orthorhombic BiAg5Ca6 (space group Immm); DFT-r2SCAN; occupation n_4d per Ag atom: 9.9; normalized first moment of the occupied Ag 4d projected density of states about E_F: -4.95 eV; occupation n_6s per Bi atom: 1.9; normalized first moment of the occupied Bi 6s projected density of states about E_F: -11.10 eV; occupation n_6p per Bi atom: 4.8; normalized first moment of the occupied Bi 6p projected density of states about E_F: -2.40 eV
ZrNbTe4 (space group P2/m); r2SCAN+rVV10; occupation n_4d per Zr atom: 3.0; normalized first moment of the occupied Zr 4d projected density of states about E_F: -2.79 eV; occupation n_4d per Nb atom: 4.2; normalized first moment of the occupied Nb 4d projected density of states about E_F: -2.70 eV; occupation n_5s per Te atom: 1.8; normalized first moment of the occupied Te 5s projected density of states about E_F: -11.34 eV
hexagonal MoW2Se6 (space group P-6m2); r2SCAN+rVV10; occupation n_5d per W atom: 5.0; tungsten 5d band centre (filled states only, valence band top at zero): -3.11 eV; occupation n_4d per Mo atom: 5.2; molybdenum 4d band centre (filled states only, valence band top at zero): -3.01 eV; occupation n_4p per Se atom: 4.2; selenium 4p band centre (filled states only, valence band top at zero): -3.61 eV
hexagonal Au5Sb (space group P-62m); DFT-r2SCAN; occupation n_5d per Au atom: 9.7; normalized first moment of the occupied Au 5d projected density of states about E_F: -4.36 eV; occupation n_5s per Sb atom: 1.9; normalized first moment of the occupied Sb 5s projected density of states about E_F: -9.32 eV; occupation n_5p per Sb atom: 3.4; normalized first moment of the occupied Sb 5p projected density of states about E_F: -4.30 eV
Ba2CrTaO6 (space group P63/mmc); r2SCAN+U; occupation n_2p per O atom: 5.1; oxygen 2p band centre (filled states only, valence band top at zero): -2.99 eV
ferroelectric RbH2PO4 (space group Fdd2); DFT-r2SCAN; occupation n_4p per Rb atom: 6.0; rubidium 4p band centre (filled states only, valence band top at zero): -8.01 eV; occupation n_1s per H atom: 0.4; hydrogen 1s band centre (filled states only, valence band top at zero): -7.14 eV; occupation n_3p per P atom: 1.1; phosphorus 3p band centre (filled states only, valence band top at zero): -4.77 eV
triclinic YPSe2S2 (space group P-1); r2SCAN+rVV10; occupation n_4d per Y atom: 1.7; occupation n_3p per P atom: 2.9; occupation n_4p per Se atom: 4.5; selenium 4p band centre (filled states only, valence band top at zero): -2.04 eV; occupation n_3p per S atom: 4.5; sulfur 3p band centre (filled states only, valence band top at zero): -2.41 eV
C18H16N2S4 (space group P21/c); r2SCAN+rVV10; occupation n_3p per S atom: 3.9; sulfur 3p band centre (filled states only, valence band top at zero): -3.37 eV
tetragonal inverse spinel Zn2GeO4; DFT-r2SCAN; occupation n_3d per Zn atom: 9.9; zinc 3d band centre (filled states only, valence band top at zero): -4.34 eV; occupation n_4s per Ge atom: 0.6; germanium 4s band centre (filled states only, valence band top at zero): -7.94 eV; occupation n_4p per Ge atom: 0.9; germanium 4p band centre (filled states only, valence band top at zero): -5.03 eV
ScCrAsO6 (space group P42nm); r2SCAN+U; occupation n_3d per Sc atom: 1.1; scandium 3d band centre (filled states only, valence band top at zero): -3.48 eV; occupation n_3d per Cr atom: 3.9; chromium 3d band centre (filled states only, valence band top at zero): -3.14 eV; occupation n_4s per As atom: 0.6; arsenic 4s band centre (filled states only, valence band top at zero): -9.91 eV
monoclinic NpLi2Na3O6 (space group C2/m); DFT-r2SCAN; occupation n_6d per Np atom: 1.8; neptunium 6d band centre (filled states only, valence band top at zero): -3.22 eV; occupation n_5f per Np atom: 3.5; neptunium 5f band centre (filled states only, valence band top at zero): -1.87 eV; occupation n_2p per O atom: 4.8; oxygen 2p band centre (filled states only, valence band top at zero): -1.80 eV
C3H6BiI2NS2 (space group C2/c); r2SCAN+rVV10; occupation n_2p per N atom: 2.8; nitrogen 2p band centre (filled states only, valence band top at zero): -5.06 eV; occupation n_1s per H atom: 0.6; hydrogen 1s band centre (filled states only, valence band top at zero): -5.22 eV; occupation n_6s per Bi atom: 2.0; bismuth 6s band centre (filled states only, valence band top at zero): -9.66 eV
monoclinic Au2CoLa6N (space group P21/c); DFT-r2SCAN; occupation n_5d per La atom: 2.1; normalized first moment of the occupied La 5d projected density of states about E_F: -1.73 eV; occupation n_4f per La atom: 0.2; normalized first moment of the occupied La 4f projected density of states about E_F: -1.65 eV; occupation n_3d per Co atom: 8.0; normalized first moment of the occupied Co 3d projected density of states about E_F: -1.60 eV
LaMg2Ag2Sn2 (space group R-3m); DFT-r2SCAN; occupation n_5s per Sn atom: 1.5; normalized first moment of the occupied Sn 5s projected density of states about E_F: -7.63 eV; occupation n_5p per Sn atom: 3.5; normalized first moment of the occupied Sn 5p projected density of states about E_F: -2.46 eV
tetragonal CeBa2NaF8 (space group I-4m2); r2SCAN+U; occupation n_2p per F atom: 5.6; fluorine 2p band centre (filled states only, valence band top at zero): -5.14 eV
Zr2Co (space group I4/mcm); DFT-r2SCAN; occupation n_4d per Zr atom: 3.1; normalized first moment of the occupied Zr 4d projected density of states about E_F: -1.76 eV; occupation n_3d per Co atom: 7.8; normalized first moment of the occupied Co 3d projected density of states about E_F: -2.15 eV
monoclinic BiLuYb2O6 (space group P21/c); DFT-r2SCAN; occupation n_4f per Lu atom: 14; lutetium 4f band centre (filled states only, valence band top at zero): -2.35 eV; occupation n_6s per Bi atom: 1.7; bismuth 6s band centre (filled states only, valence band top at zero): -8.09 eV; occupation n_6p per Bi atom: 1.3; bismuth 6p band centre (filled states only, valence band top at zero): -4.30 eV
tetragonal ZnFeLa2C (space group P4/mmm); DFT-r2SCAN; occupation n_3d per Zn atom: 9.9; normalized first moment of the occupied Zn 3d projected density of states about E_F: -7.25 eV; occupation n_2p per C atom: 3.4; normalized first moment of the occupied C 2p projected density of states about E_F: -2.59 eV
Y2IrGa8 (space group P4/mmm); DFT-r2SCAN; occupation n_4p per Ga atom: 1.9; normalized first moment of the occupied Ga 4p projected density of states about E_F: -3.59 eV
monoclinic V5MnI12 (space group C2/m); r2SCAN+U+rVV10; occupation n_3d per Mn atom: 5.2; manganese 3d band centre (filled states only, valence band top at zero): -4.31 eV; occupation n_3d per V atom: 3.7; vanadium 3d band centre (filled states only, valence band top at zero): -0.86 eV; occupation n_5p per I atom: 5.4; iodine 5p band centre (filled states only, valence band top at zero): -2.54 eV
CaYMg17 (space group R3m); DFT-r2SCAN; occupation n_4d per Y atom: 2.7; normalized first moment of the occupied Y 4d projected density of states about E_F: -1.10 eV
monoclinic NiFeAs (space group Pm); DFT-r2SCAN; occupation n_3d per Fe atom: 6.7; normalized first moment of the occupied Fe 3d projected density of states about E_F: -3.05 eV; occupation n_3d per Ni atom: 8.9; normalized first moment of the occupied Ni 3d projected density of states about E_F: -2.45 eV; occupation n_4s per As atom: 1.6; normalized first moment of the occupied As 4s projected density of states about E_F: -12.82 eV
Heusler Ni2MnSb (space group Fm-3m); DFT-r2SCAN; occupation n_5p per Sb atom: 3.9; normalized first moment of the occupied Sb 5p projected density of states about E_F: -5.18 eV
cubic AlF3 (space group Im-3); DFT-r2SCAN; occupation n_3p per Al atom: 0.5; aluminum 3p band centre (filled states only, valence band top at zero): -3.55 eV; occupation n_2p per F atom: 5.7; fluorine 2p band centre (filled states only, valence band top at zero): -1.93 eV
triclinic C22H18CuN2O18Yb2 (space group P-1); r2SCAN+rVV10; occupation n_2p per O atom: 4.7; oxygen 2p band centre (filled states only, valence band top at zero): -3.85 eV
monoclinic RhCoSb6 (space group C2/m); DFT-r2SCAN; occupation n_3d per Co atom: 8.0; cobalt 3d band centre (filled states only, valence band top at zero): -2.13 eV; occupation n_4d per Rh atom: 8.4; rhodium 4d band centre (filled states only, valence band top at zero): -3.31 eV; occupation n_5s per Sb atom: 1.7; antimony 5s band centre (filled states only, valence band top at zero): -9.73 eV
hexagonal Hf5Ge3B (space group P63/mcm); DFT-r2SCAN; occupation n_2p per B atom: 2.5; normalized first moment of the occupied B 2p projected density of states about E_F: -2.55 eV
trigonal Ir2NiF9 (space group P321); r2SCAN+U; occupation n_3d per Ni atom: 8.1; normalized first moment of the occupied Ni 3d projected density of states about E_F: -3.81 eV; occupation n_5d per Ir atom: 6.7; normalized first moment of the occupied Ir 5d projected density of states about E_F: -2.73 eV; occupation n_2p per F atom: 5.6; normalized first moment of the occupied F 2p projected density of states about E_F: -5.32 eV
tetragonal RuPtO4 (space group I41md); DFT-r2SCAN; occupation n_5d per Pt atom: 7.6; platinum 5d band centre (filled states only, valence band top at zero): -4.70 eV; occupation n_4d per Ru atom: 5.9; ruthenium 4d band centre (filled states only, valence band top at zero): -3.52 eV; occupation n_2p per O atom: 4.8; oxygen 2p band centre (filled states only, valence band top at zero): -4.99 eV
KAmGeS4 (space group P21); r2SCAN+rVV10; occupation n_3p per K atom: 6.0; potassium 3p band centre (filled states only, valence band top at zero): -13.33 eV; occupation n_6d per Am atom: 1.9; occupation n_5f per Am atom: 6.3; americium 5f band centre (filled states only, valence band top at zero): -0.80 eV; occupation n_4s per Ge atom: 1.1
rhombohedral FeZnBi2O6 (space group R3); r2SCAN+U; occupation n_3d per Fe atom: 5.7; iron 3d band centre (filled states only, valence band top at zero): -5.81 eV; occupation n_2p per O atom: 5.1; oxygen 2p band centre (filled states only, valence band top at zero): -2.99 eV
tetragonal Au4ScLa (space group P4/mmm); DFT-r2SCAN; occupation n_5d per La atom: 2.4; normalized first moment of the occupied La 5d projected density of states about E_F: -2.84 eV; occupation n_4f per La atom: 0.2; normalized first moment of the occupied La 4f projected density of states about E_F: -2.60 eV; occupation n_3d per Sc atom: 1.8; normalized first moment of the occupied Sc 3d projected density of states about E_F: -2.70 eV